We ran r2SCAN+rVV10 with HSE06 band edges on Fd-3m HfW2(111) on R-3m CsICl2(01-12) (remark: this method failed a lab check: a barrier's change between two metals on one substrate) and found that its barrier height ΦBn is 2.01 eV and its barrier height ΦBp is 1.20 eV.

We ran r2SCAN with hybrid band edges on amorphous Hf0.8Al0.2O1.38N0.35 on monolayer WSe2 (remark: a learned potential made the glass; this method failed its lab check) and found that its ΔEc (Hf0.8Al0.2O1.38N0.35 relative to WSe2) is 1.366 eV and its ΔEv (WSe2 relative to Hf0.8Al0.2O1.38N0.35) is 1.744 eV.

When Ti(0001) on MgF2(110) (rutile structure) is calculated with r2SCAN+rVV10 with HSE06 band edges, the barrier height ΦBn is 2.39 eV.

We ran r2SCAN with HSE06 band edges on Y5Si3 on GaN(0001) (remark: this method failed its lab check) and found that its barrier height ΦBn is 1.32 eV and its barrier height ΦBp is 1.84 eV.

When the GaN–amorphous Nb0.6P0.4O2.5 interface is calculated with r2SCAN with hybrid band edges (remark: a learned potential made the glass; this method failed a lab check: barrier for electrons), the ΔEc (Nb0.6P0.4O2.5 relative to GaN) is 1.21 eV.

When a Sc2Sb contact to GaN(000-1) is calculated with r2SCAN with HSE06 band edges (remark: this method failed its lab check), the barrier height ΦBn is -0.07 eV and the barrier height ΦBp is 3.23 eV.

When an ErS contact to β-Ga2O3(100) is calculated with r2SCAN with HSE06 band edges (remark: this method failed its lab check; 4f levels left out), the barrier height ΦBn is 0.18 eV and the barrier height ΦBp is 4.00 eV.

When orthorhombic Ag3Sn(100) on top of zircon-type YVO4(110) is calculated with r2SCAN+rVV10 with HSE06 band edges (remark: this method failed a lab check: a barrier's change between two metals on one substrate), the barrier height ΦBn is 0.38 eV and the barrier height ΦBp is 4.08 eV.

When P6/mmm MgB2(0001) on I41/amd TiO2(112) is calculated with r2SCAN+rVV10 with HSE06 band edges (remark: this method failed a lab check: a barrier's change between two metals on one substrate), the barrier height ΦBn is 0.220 eV and the barrier height ΦBp is 3.37 eV.

We ran r2SCAN+rVV10 with HSE06 band edges on Fd-3m HfMo2(100) on F-43m BeS(100) (remark: this method failed a lab check: a barrier's change between two metals on one substrate) and found that its barrier height ΦBn is 1.30 eV and its barrier height ΦBp is 2.78 eV.

When Cmcm CrB(111) on F-43m ZnS(110) is calculated with r2SCAN+rVV10 with HSE06 band edges (remark: this method failed a lab check: a barrier's change between two metals on one substrate), the barrier height ΦBn is 0.95 eV and the barrier height ΦBp is 2.45 eV.

We ran r2SCAN with HSE06 band edges on Nb3Sn on Si(001) (remark: this method failed its lab check) and found that its barrier height ΦBn is 0.29 eV and its barrier height ΦBp is 0.83 eV.

We ran HSE on H as an interstitial at the interface of Pt(311) on GaN(10-10) (2.02×10¹⁴ per cm²) (remark: a lone dopant may differ; an idealized interface; the same calculation in r2SCAN failed its lab check on Si and Ge) and found that its electron barrier height is 1.81 eV and its SBH for holes is 1.38 eV.

We ran r2SCAN+rVV10 with HSE06 band edges on cubic BaNbO3(111) on top of rhombohedral YOF(0001) (remark: this method failed a lab check: a barrier's change between two metals on one substrate) and found that its barrier height ΦBn is 1.67 eV and its barrier height ΦBp is 4.99 eV.

We ran r2SCAN+rVV10 with HSE06 band edges on monoclinic Ni3Sn4(001) on top of orthorhombic ScAlN2(110) [wurtzite (10-10)] (remark: this method failed a lab check: a barrier's change between two metals on one substrate) and found that its barrier height ΦBn is 2.00 eV and its barrier height ΦBp is 2.21 eV.

When an Ir2Si contact to Ge(100) is calculated with r2SCAN with HSE06 band edges, the barrier height ΦBn is 0.804 eV and the barrier height ΦBp is -0.152 eV.